Computed values

Task: estimate the r2SCAN result for Gd(OH)Se (P21/m).
Answer: calculated energy gap 2.50 eV

Q: What does HSE06 give for the titanium niobium gallium carbide TiNb5Ga2C2 (No. 38)?
A: The ΔH_f is -0.67 eV per atom.

Task: estimate the HSE06 result for the lithium plutonium molybdenum oxide Li2PuMo2O10 (No. 2).
Answer: calculated energy gap 3.44 eV

Q: What does r2SCAN+U give for the manganese chromium tin oxide MnCrSnO6 (No. 102) (at 300 K)?
A: The median free path ℓ of the phonons that carry heat is 61 nm, the median velocity of the phonons responsible for heat conduction is 4.0 km s⁻¹ and the median lifetime of the phonons responsible for heat conduction is 14 ps.